Simulation summary

We ran DFT (r2SCAN) on Ba8PdAu4 (space group R-3m, #166) and found that its plasma frequency ωp is 1.81 eV, its RMS Fermi velocity is 2.92 ×10⁵ m/s, its ρλ is 48.3 ×10⁻¹⁶ Ω m², its lowest free-carrier plasma energy is 1.72 eV, its ωp,max is 1.98 eV and its ρλ product along the best axis is 44.1 ×10⁻¹⁶ Ω m².